At the GFN1-xTB (tight binding) level, germanium (under 2 GPa pressure) shows a density of states within about 0.2 eV of the Fermi level of 0.029 states/eV per atom.